Simulation summary

According to GGA-PBEsol, ordered Hf₀.₅Zr₀.₅O₂ [#119] (window: 50 400) has a wavenumber of the most intense Raman band in the 50–400 cm⁻¹ region of 125 1/cm, a Raman scattering efficiency of the strongest peak in the 50–400 cm⁻¹ range of 170.5 10⁻⁹ per cm and steradian, a total Raman dS/dΩ (non-LO modes, 50–400 cm⁻¹) of 407.9 10⁻⁹ per cm and steradian, an area of the strongest Raman peak at 50–400 cm⁻¹ normalized to the total area above 50 cm⁻¹ (LO phonons omitted) of 18 % and a maximum zone-center phonon frequency without the nonanalytic correction of 629 1/cm.